DFT results

the Wannier-Mott model (on r²SCAN's masses and permittivity) predicts that rhombohedral Ag1 Cl6 V1 (space group R-3) has a theoretical exciton binding energy E$_b$ accounted for in the optical band gap of 0.03 eV.